DFT results

PET-OMAD-S (machine-learned potential) predicts that Al4Ba (Fmmm) has a unit cell volume (20 atoms) of 458.7 Å³. SG4 predicts that CdZnBa4 (P2/m) has a unit cell volume of 254.8 Å³ and a number of atoms in the cell of 6.